DFT results

At the r2SCAN+SOC level, ZrSnTe₄ in Cmc2₁, no. 36 (remark: The undoped crystal's own electrons and holes change the coefficient by 10 μV/K or more up to 10¹⁹ per cm³ at 600 K and up to 10²⁰ at 900 K, and the second set's often at heavier doping and lower temperature too. Those values hang on the gap, and on giving electrons and holes the same relaxation time. r2SCAN usually makes a gap too narrow. HSE06 gives these bands a gap of 0.50 eV) shows a thermopower S (undoped, c direction, 300 K) of 275 μV K⁻¹, a thermopower S (undoped, c direction, 600 K) of 164 μV K⁻¹ and a thermopower S (undoped, c direction, 900 K) of 124 μV K⁻¹.